At the DFT-r2SCAN level, PtPd3Y2Ge4 (space group P-4m2) shows a ΔEf of -0.83 eV atom⁻¹.